Simulation summary

According to r2SCAN+rVV10, a substitutionally disordered alloy of GexFe1−xSe2 (x = 0.625) (I-42d) has a mixing enthalpy ΔH_mix of 42.5 meV atom⁻¹, a regular-solution interaction parameter of 0.543 eV per shared site, a calculated density of 4.93 g/cm3 and a relative volume deviation from Vegard's law of 0.2 %.
At the r2SCAN+rVV10 level, a substitutionally disordered alloy of MoxPt1−xS2 (x = 0.65) (R3m) (remark: The cell didn't keep the structure that is given, since its atoms moved up to 1.4 Å from their sites, so its values are those of a distorted form) shows a mixing enthalpy ΔH_mix of -6.7 meV atom⁻¹, a regular-solution interaction parameter of -0.089 eV per shared site, a spin magnetisation per atom of 0.03 μ_B/atom, a calculated density of 5.59 g/cm3 and a relative volume deviation from Vegard's law of 7.0 %.
According to r²SCAN, a random alloy of GdBiSn2O7 (Fd-3m) (remark: The cell didn't keep the structure that is given, since the atoms of one kind of site moved 0.21 Å together, so its values are those of a distorted form) has a mixing enthalpy ΔH_mix of -6.0 meV atom⁻¹, a regular-solution interaction parameter of -0.133 eV per shared site, a spin magnetisation per atom of 0.00 μ_B/atom, a calculated density of 8.03 g/cm3 and a relative volume deviation from Vegard's law of 0.8 %.
According to r²SCAN, a substitutionally disordered alloy of ZnSiAsP (I-42d) has a mixing enthalpy ΔH_mix of 7.2 meV atom⁻¹, a regular-solution interaction parameter of 0.057 eV per shared site, a calculated density of 4.11 g/cm3 and a relative volume deviation from Vegard's law of -0.1 %.
According to r2SCAN+rVV10, a substitutionally disordered alloy of GaSb1−xAsx (x = 0.756) (F-43m) has a mixing enthalpy ΔH_mix of 19.4 meV atom⁻¹, a regular-solution interaction parameter of 0.210 eV per shared site, a calculated density of 5.43 g/cm3 and a relative volume deviation from Vegard's law of 0.0 %.
According to r2SCAN+U, a substitutionally disordered alloy of FexSc1−xF3 (x = 0.25) (R-3c) has a mixing enthalpy ΔH_mix of 5.4 meV atom⁻¹, a regular-solution interaction parameter of 0.115 eV per shared site, a spin magnetisation per atom of 0.00 μ_B/atom, a calculated density of 2.92 g/cm3 and a relative volume deviation from Vegard's law of -1.9 %.
At the r²SCAN level, a substitutionally disordered alloy of (YxIn1−x)2O3 (x = 0.896) (Ia-3) shows a mixing enthalpy ΔH_mix of 12.6 meV atom⁻¹, a regular-solution interaction parameter of 0.337 eV per shared site, a calculated density of 5.21 g/cm3 and a relative volume deviation from Vegard's law of 0.1 %.
According to r²SCAN, a substitutionally disordered alloy of Ti3.75Sc1.25Ge3 (P6_3/mcm) has a mixing enthalpy ΔH_mix of 44.5 meV atom⁻¹, a regular-solution interaction parameter of 0.380 eV per shared site, a calculated density of 5.56 g/cm3 and a relative volume deviation from Vegard's law of -0.3 %.
According to r²SCAN, a random alloy of Ba0.108Ca0.892O (Fm-3m) has a mixing enthalpy ΔH_mix of 52.7 meV atom⁻¹, a regular-solution interaction parameter of 1.098 eV per shared site, a calculated density of 3.79 g/cm3 and a relative volume deviation from Vegard's law of 0.8 %.
At the r²SCAN level, a substitutionally disordered alloy of NbxMn1−xB2 (x = 0.75) (P6/mmm) shows a mixing enthalpy ΔH_mix of 5.4 meV atom⁻¹, a regular-solution interaction parameter of 0.087 eV per shared site, a calculated density of 6.40 g/cm3 and a relative volume deviation from Vegard's law of 2.2 %.
According to r²SCAN, a substitutionally disordered alloy of AlxRu1−xP (x = 0.867) (F-43m) has a mixing enthalpy ΔH_mix of 98.8 meV atom⁻¹, a regular-solution interaction parameter of 1.709 eV per shared site, a calculated density of 2.78 g/cm3 and a relative volume deviation from Vegard's law of 0.5 %.
At the r2SCAN+rVV10 level, a random alloy of In0.733La0.267Te (Fm-3m) shows a mixing enthalpy ΔH_mix of -6.7 meV atom⁻¹, a regular-solution interaction parameter of -0.069 eV per shared site, a calculated density of 6.25 g/cm3 and a relative volume deviation from Vegard's law of 7.8 %.
At the r²SCAN level, a substitutionally disordered alloy of SnxGe1−xO2 (x = 0.238) (P4_2/mnm) shows a mixing enthalpy ΔH_mix of 35.2 meV atom⁻¹, a regular-solution interaction parameter of 0.582 eV per shared site, a calculated density of 6.43 g/cm3 and a relative volume deviation from Vegard's law of 0.3 %.
According to r2SCAN+U, a substitutionally disordered alloy of NixMg1−xTiO3 (x = 0.5) (R-3) has a mixing enthalpy ΔH_mix of -1.1 meV atom⁻¹, a regular-solution interaction parameter of -0.022 eV per shared site, a spin magnetisation per atom of 0.00 μ_B/atom, a calculated density of 4.48 g/cm3 and a relative volume deviation from Vegard's law of 0.0 %.
According to r²SCAN, a random alloy of Cu2Cd0.25Co0.75SnS4 (I-42m) has a mixing enthalpy ΔH_mix of 3.6 meV atom⁻¹, a regular-solution interaction parameter of 0.156 eV per shared site and a calculated density of 4.68 g/cm3.
According to r²SCAN, a substitutionally disordered alloy of MgxPd1−xF2 (x = 0.25) (P4_2/mnm) has a mixing enthalpy ΔH_mix of 19.2 meV atom⁻¹, a regular-solution interaction parameter of 0.308 eV per shared site, a calculated density of 5.17 g/cm3 and a relative volume deviation from Vegard's law of 0.5 %.
According to r²SCAN, a substitutionally disordered alloy of Ca3GeO0.25N0.75 (Pm-3m) has a mixing enthalpy ΔH_mix of -9.2 meV atom⁻¹, a regular-solution interaction parameter of -0.244 eV per shared site, a spin magnetisation per atom of 0.03 μ_B/atom, a calculated density of 3.17 g/cm3 and a relative volume deviation from Vegard's law of 0.0 %.
At the r²SCAN level, a substitutionally disordered alloy of BaxSr1−xMoO4 (x = 0.25) (I4_1/a) shows a mixing enthalpy ΔH_mix of 5.3 meV atom⁻¹, a regular-solution interaction parameter of 0.169 eV per shared site, a calculated density of 4.75 g/cm3 and a relative volume deviation from Vegard's law of 0.1 %.
At the r²SCAN level, a substitutionally disordered alloy of BxRu1−xAs (x = 0.967) (F-43m) shows a mixing enthalpy ΔH_mix of 39.4 meV atom⁻¹, a regular-solution interaction parameter of 2.443 eV per shared site, a spin magnetisation per atom of 0.02 μ_B/atom, a calculated density of 5.29 g/cm3 and a relative volume deviation from Vegard's law of 0.3 %.
At the r²SCAN level, a substitutionally disordered alloy of SrRhIr (Fd-3m) shows a mixing enthalpy ΔH_mix of -4.4 meV atom⁻¹, a regular-solution interaction parameter of -0.027 eV per shared site, a spin magnetisation per atom of 0.18 μ_B/atom, a calculated density of 11.14 g/cm3 and a relative volume deviation from Vegard's law of 0.0 %.
At the r²SCAN level, a random alloy of Cu0.25Ag0.75AlS2 (I-42d) shows a mixing enthalpy ΔH_mix of 10.5 meV atom⁻¹, a regular-solution interaction parameter of 0.224 eV per shared site, a calculated density of 3.81 g/cm3 and a relative volume deviation from Vegard's law of -0.1 %.
According to r2SCAN+rVV10, a random alloy of Cd0.371Zn0.629Se (F-43m) has a mixing enthalpy ΔH_mix of 11.1 meV atom⁻¹, a regular-solution interaction parameter of 0.095 eV per shared site, a calculated density of 5.49 g/cm3 and a relative volume deviation from Vegard's law of -0.3 %.
At the r2SCAN+U level, a random alloy of Sr2V0.75Mn0.25O4 (I4/mmm) shows a mixing enthalpy ΔH_mix of -4.5 meV atom⁻¹, a regular-solution interaction parameter of -0.168 eV per shared site, a spin magnetisation per atom of 0.00 μ_B/atom, a calculated density of 5.18 g/cm3 and a relative volume deviation from Vegard's law of 0.9 %.
According to r2SCAN+U, a substitutionally disordered alloy of GdxY1−xVO3 (x = 0.75) (Pnma) has a mixing enthalpy ΔH_mix of 0.6 meV atom⁻¹, a regular-solution interaction parameter of 0.015 eV per shared site, a spin magnetisation per atom of 0.65 μ_B/atom, a calculated density of 6.92 g/cm3 and a relative volume deviation from Vegard's law of 0.0 %.